DFT results

SnAuAg2 [I-4m2, no. 119] by DFT (r2SCAN) → unscreened intraband plasma energy 6.22 eV, lowest bare plasma energy over all polarisations 5.73 eV, energy of the lowest plasmon mode 10.05 eV, negative of the ratio of the real to the imaginary part of the permittivity at 633 nm 0.67, solar absorptance αs (opaque) 27 %, visible light transmittance of a 10 nm film 22 %
TiNi12Ge3 [P4/mmm] by DFT (r2SCAN) → unscreened intraband plasma energy 1.82 eV, lowest bare plasma energy over all polarisations 1.54 eV, energy of the lowest plasmon mode 17.60 eV, negative of the ratio of the real to the imaginary part of the permittivity at 633 nm 0.45, solar absorptance αs (opaque) 35 %, visible light transmittance of a 10 nm film 18 %
Bi2Pt7YP2 [I4/mmm, no. 139] by DFT (r2SCAN) → unscreened intraband plasma energy 4.01 eV, lowest bare plasma energy over all polarisations 3.47 eV, energy of the lowest plasmon mode 15.54 eV, negative of the ratio of the real to the imaginary part of the permittivity at 633 nm 0.08, solar absorptance αs (opaque) 38 %, visible light transmittance of a 10 nm film 17 %
Mg5Sc [C2/m, no. 12] by DFT (r2SCAN) → unscreened intraband plasma energy 4.70 eV, lowest bare plasma energy over all polarisations 4.19 eV, energy of the lowest plasmon mode 11.18 eV, negative of the ratio of the real to the imaginary part of the permittivity at 633 nm 0.80, solar absorptance αs (opaque) 25 %, visible light transmittance of a 10 nm film 20 %
Mg6GaGe2 [Immm] by DFT (r2SCAN) → unscreened intraband plasma energy 3.30 eV, lowest bare plasma energy over all polarisations 3.10 eV, energy of the lowest plasmon mode 1.33 eV, transparency bandwidth above the plasmon resonance 0.00 eV, solar absorptance αs (opaque) 56 %, visible light transmittance of a 10 nm film 33 %
RbLi4Cu3F12 [Im-3] by DFT (r2SCAN) → unscreened intraband plasma energy 0.18 eV, threshold photon energy ħω_ib for interband absorption 3.22 eV, solar absorptance αs (opaque) 93 %, visible light transmittance of a 10 nm film 94 %, mean ε2 over 800–2500 nm (interband only, no Drude term) 0.08
Sc2AuAl3 [Pmm2] by DFT (r2SCAN) → unscreened intraband plasma energy 4.14 eV, lowest bare plasma energy over all polarisations 3.32 eV, energy of the lowest plasmon mode 13.66 eV, negative of the ratio of the real to the imaginary part of the permittivity at 633 nm 0.07, solar absorptance αs (opaque) 43 %, visible light transmittance of a 10 nm film 28 %
PuBiO4 [I41/amd, no. 141] by r2SCAN+U → unscreened intraband plasma energy 2.23 eV, lowest bare plasma energy over all polarisations 1.42 eV, energy of the lowest plasmon mode 14.69 eV, solar absorptance αs (opaque) 75 %, visible light transmittance of a 10 nm film 74 %, bandwidth of hyperbolic dispersion 0.00 eV
Al2Pd5Ba [Immm, no. 71] by DFT (r2SCAN) → unscreened intraband plasma energy 4.20 eV, lowest bare plasma energy over all polarisations 3.49 eV, negative of the ratio of the real to the imaginary part of the permittivity at 633 nm 0.11, solar absorptance αs (opaque) 42 %, visible light transmittance of a 10 nm film 25 %, bandwidth of hyperbolic dispersion 0.00 eV
GaPt4Sr2Sb3 [P-4m2, no. 115] by DFT (r2SCAN) → unscreened intraband plasma energy 4.57 eV, lowest bare plasma energy over all polarisations 3.63 eV, energy of the lowest plasmon mode 13.51 eV, negative of the ratio of the real to the imaginary part of the permittivity at 633 nm 0.36, solar absorptance αs (opaque) 42 %, visible light transmittance of a 10 nm film 36 %
GaIrRhZr [I-4m2, no. 119] by DFT (r2SCAN) → unscreened intraband plasma energy 5.12 eV, lowest bare plasma energy over all polarisations 2.06 eV, energy of the lowest plasmon mode 15.47 eV, solar absorptance αs (opaque) 44 %, visible light transmittance of a 10 nm film 19 %, bandwidth of hyperbolic dispersion 1.26 eV
In2PdLa [Cmcm, no. 63] by DFT (r2SCAN) → unscreened intraband plasma energy 3.28 eV, lowest bare plasma energy over all polarisations 3.12 eV, energy of the lowest plasmon mode 12.06 eV, negative of the ratio of the real to the imaginary part of the permittivity at 633 nm 0.07, solar absorptance αs (opaque) 43 %, visible light transmittance of a 10 nm film 23 %
AgPd3Mg4 [R-3m, no. 166] by DFT (r2SCAN) → unscreened intraband plasma energy 7.75 eV, lowest bare plasma energy over all polarisations 7.58 eV, energy of the lowest plasmon mode 14.15 eV, negative of the ratio of the real to the imaginary part of the permittivity at 633 nm 2.8, solar absorptance αs (opaque) 19 %, visible light transmittance of a 10 nm film 53 %
NiY5S4 [C2/m, no. 12] by DFT (r2SCAN) → unscreened intraband plasma energy 2.53 eV, lowest bare plasma energy over all polarisations 1.79 eV, energy of the lowest plasmon mode 17.05 eV, negative of the ratio of the real to the imaginary part of the permittivity at 633 nm 0.23, solar absorptance αs (opaque) 51 %, visible light transmittance of a 10 nm film 54 %
RuNi2La4 [I-42d, no. 122] by DFT (r2SCAN) → unscreened intraband plasma energy 1.53 eV, lowest bare plasma energy over all polarisations 1.47 eV, energy of the lowest plasmon mode 10.45 eV, negative of the ratio of the real to the imaginary part of the permittivity at 633 nm 0.10, solar absorptance αs (opaque) 39 %, visible light transmittance of a 10 nm film 17 %
Pd2P [Fm-3m, no. 225] by DFT (r2SCAN) → unscreened intraband plasma energy 6.79 eV, energy of the lowest plasmon mode 19.14 eV, negative of the ratio of the real to the imaginary part of the permittivity at 633 nm 0.90, solar absorptance αs (opaque) 34 %, visible light transmittance of a 10 nm film 52 %, mean ε2 over 800–2500 nm (interband only, no Drude term) 18
Al4CuIrSr2 [Amm2, no. 38] by DFT (r2SCAN) → unscreened intraband plasma energy 3.71 eV, lowest bare plasma energy over all polarisations 3.05 eV, energy of the lowest plasmon mode 13.17 eV, negative of the ratio of the real to the imaginary part of the permittivity at 633 nm 0.53, solar absorptance αs (opaque) 41 %, visible light transmittance of a 10 nm film 43 %
PdCu2SiTe4 [I-42m, no. 121] by r2SCAN+rVV10 → unscreened intraband plasma energy 2.98 eV, energy of the lowest plasmon mode 15.23 eV, solar absorptance αs (opaque) 60 %, visible light transmittance of a 10 nm film 61 %, bandwidth of hyperbolic dispersion 0.00 eV, mean ε2 over 800–2500 nm (interband only, no Drude term) 16
AlZn4Hf5 [P4/mmm, no. 123] by DFT (r2SCAN) → unscreened intraband plasma energy 2.84 eV, lowest bare plasma energy over all polarisations 1.80 eV, energy of the lowest plasmon mode 16.29 eV, solar absorptance αs (opaque) 44 %, visible light transmittance of a 10 nm film 18 %, bandwidth of hyperbolic dispersion 0.00 eV
Y3CSb [P4/mbm] by DFT (r2SCAN) → unscreened intraband plasma energy 3.35 eV, lowest bare plasma energy over all polarisations 3.15 eV, energy of the lowest plasmon mode 14.79 eV, solar absorptance αs (opaque) 54 %, visible light transmittance of a 10 nm film 47 %, bandwidth of hyperbolic dispersion 0.00 eV
Ni2CaSb [R-3m, no. 166] by DFT (r2SCAN) → unscreened intraband plasma energy 4.63 eV, lowest bare plasma energy over all polarisations 1.88 eV, energy of the lowest plasmon mode 13.10 eV, solar absorptance αs (opaque) 46 %, visible light transmittance of a 10 nm film 41 %, bandwidth of hyperbolic dispersion 0.50 eV
Al3GaZn2 [P63/mmc, no. 194] by DFT (r2SCAN) → unscreened intraband plasma energy 8.54 eV, lowest bare plasma energy over all polarisations 8.48 eV, energy of the lowest plasmon mode 14.79 eV, negative of the ratio of the real to the imaginary part of the permittivity at 633 nm 2.1, solar absorptance αs (opaque) 11 %, visible light transmittance of a 10 nm film 7 %
BaIn3Sn [Imm2] by DFT (r2SCAN) → unscreened intraband plasma energy 4.46 eV, lowest bare plasma energy over all polarisations 1.76 eV, energy of the lowest plasmon mode 10.61 eV, negative of the ratio of the real to the imaginary part of the permittivity at 633 nm 0.02, solar absorptance αs (opaque) 38 %, visible light transmittance of a 10 nm film 17 %
Ba5Zn4Al [P4/mmm] by DFT (r2SCAN) → unscreened intraband plasma energy 4.10 eV, lowest bare plasma energy over all polarisations 3.60 eV, energy of the lowest plasmon mode 3.56 eV, transparency bandwidth above the plasmon resonance 0.00 eV, negative of the ratio of the real to the imaginary part of the permittivity at 633 nm 0.32, solar absorptance αs (opaque) 36 %